DFT results

Q: What does HSE06 give for Y2TiCoSi2 (space group P-4m2) (remark: another spin order may be lower)?
A: The magnetic moment is 2.02 μB per formula unit.

Task: estimate the r²SCAN result for Sr24CoIr7O48 (space group P-1) (remark: the magnetic order is undecided).
Answer: magnetic moment 0.46 μB per formula unit

Q: What does r²SCAN+rVV10 give for Cs2Nb2OSe5 (space group P21, no. 4)?
A: The magnetic moment is 0.00 μB per formula unit.

Task: estimate the r²SCAN result for CCr3P (space group Cmcm, no. 63).
Answer: magnetic moment 0.00 μB per formula unit

Task: estimate the r²SCAN+rVV10 result for Nb5Ta2 (space group I4/mmm, no. 139).
Answer: magnetic moment 0.00 μB per formula unit

Q: What does r²SCAN+rVV10 give for BiInNbTe5 (space group P3, no. 143) (remark: the magnetic order is undecided)?
A: The magnetic moment is 0.31 μB per formula unit.

Q: What does r²SCAN+rVV10 give for Cu2Li4S3 (space group Cmcm, no. 63)?
A: The magnetic moment is 0.00 μB per formula unit.

Task: estimate the SCAN+rVV10 result for Ni2PdV (space group P4/mmm, no. 123) (remark: another spin order may be lower).
Answer: magnetic moment 1.13 μB per formula unit

Q: What does r²SCAN give for As2CaCdCo (space group I-4m2, no. 119)?
A: The magnetic moment is 0.00 μB per formula unit.

Task: estimate the r²SCAN+rVV10 result for S4Sc2Sn (space group C2/m, no. 12).
Answer: magnetic moment 0.00 μB per formula unit

Q: What does r²SCAN+rVV10 give for As4S4Se (space group C2/c, no. 15)?
A: The magnetic moment is 0.00 μB per formula unit.

Q: What does r²SCAN+rVV10 give for B2HgSe2 (space group P-3m1, no. 164)?
A: The magnetic moment is 0.00 μB per formula unit.

Task: estimate the r²SCAN result for CaEu2N4U (space group I4/mmm, no. 139).
Answer: magnetic moment 14.0 μB per formula unit

Task: estimate the PBEsol result for FeHfPt2 (space group P4/mmm, no. 123) (remark: doubtful: it relaxed to a cell whose proportions differ from the given one's by over 8%).
Answer: magnetic moment 1.89 μB per formula unit

Task: estimate the PBEsol result for AlFe2Ge (space group Fmm2, no. 42).
Answer: magnetic moment 0.13 μB per formula unit

Task: estimate the r²SCAN result for TaW2 (space group P-3m1, no. 164).
Answer: magnetic moment 0.00 μB per formula unit

Task: estimate the r²SCAN result for Pb3Y5 (space group P63/mcm, no. 193).
Answer: magnetic moment 0.41 μB per formula unit

Q: What does PBE give for Ca4In2N (space group I41/amd, no. 141)?
A: The magnetic moment is 0.00 μB per formula unit.

Task: estimate the rev-vdW-DF2 result for K2Mg2BiSb (space group P4mm).
Answer: magnetic moment 0.00 μB per formula unit

Task: estimate the HSEsol result for C15 GdIr2.
Answer: magnetic moment 7.09 μB per formula unit

Task: estimate the r²SCAN result for La3AgSnS7 (space group P63).
Answer: magnetic moment 0.00 μB per formula unit

Task: estimate the r²SCAN result for O4TcZr (space group I41md, no. 109).
Answer: magnetic moment 0.00 μB per formula unit

Q: What does BLYP give for Mn2NiO6Sn (space group R3, no. 146) (remark: not the ground state)?
A: The magnetic moment is 9.39 μB per formula unit.

Q: What does rVV10 give for FeS2SbSe2 (space group P-6m2, no. 187) (remark: not the ground state)?
A: The magnetic moment is 1.89 μB per formula unit.

Task: estimate the r²SCAN result for O9P2Ti2 (space group I4/m, no. 87).
Answer: magnetic moment 0.00 μB per formula unit

Q: What does r²SCAN+U give for F6FeLiMg (space group Pc, no. 7)?
A: The magnetic moment is 0.00 μB per formula unit.

Q: What does r²SCAN+rVV10 give for K2LiCoBr6 (space group Fm-3m)?
A: The magnetic moment is 0.00 μB per formula unit.

Q: What does PBE give for Li2Mn3O8Ta (space group C2/m, no. 12) (remark: another spin order may be lower)?
A: The magnetic moment is 3.97 μB per formula unit.

Q: What does r²SCAN+rVV10 give for BaBi2Li2S2 (space group R-3m, no. 166)?
A: The magnetic moment is 0.00 μB per formula unit.

Q: What does r²SCAN give for IrMgO6Sr2 (space group I4/m, no. 87)?
A: The magnetic moment is 0.00 μB per formula unit.

Task: estimate the r²SCAN result for Cu2PtY8 (space group C2/m, no. 12).
Answer: magnetic moment 0.61 μB per formula unit

Q: What does r²SCAN+rVV10 give for AgCl6Cs2Sc (space group Fm-3m, no. 225)?
A: The magnetic moment is 0.00 μB per formula unit.